| crystal | symmetry | functional | result |
|---|---|---|---|
| monoclinic SrNiN3 | C2/m, No. 12 | r²SCAN | mean Bader effective charge Q_B of Sr 1.53 e; mean Bader effective charge Q_B of Ni 0.64 e; mean Bader effective charge Q_B of N -0.72 e |
| hexagonal KAs4O6I | P6/mmm, No. 191 | r2SCAN+rVV10 | mean Bader effective charge Q_B of K 0.91 e; mean Bader effective charge Q_B of As 1.73 e; mean Bader effective charge Q_B of O -1.20 e; mean Bader effective charge Q_B of I -0.60 e |
| tetragonal Na6CdO4 | P4_2/nmc, No. 137 | r²SCAN | mean Bader effective charge Q_B of Na 0.83 e; mean Bader effective charge Q_B of Cd 1.02 e; mean Bader effective charge Q_B of O -1.50 e |
| PdCu3Ga8 | Pm-3m | r²SCAN | mean Bader effective charge Q_B of Pd -0.92 e; mean Bader effective charge Q_B of Cu -0.51 e; mean Bader effective charge Q_B of Ga 0.30 e |